Computed values

formula; symmetry; method; result
Rb3LiPtO4; C2/c, no. 15; r²SCAN; "nearest neighbours (Pt–O) 1.89 Å; nearest neighbours (Li–O) 1.91 Å; nearest neighbours (Rb–O) 2.75 Å"
Ba3(PSe4)(PO4); P-1, no. 2; r²SCAN; "mean Bader basin volume (Ba) 26.2 Å³; mean Bader basin volume (P) 8.6 Å³; mean Bader basin volume (O) 16.2 Å³; mean Bader basin volume (Se) 35.0 Å³"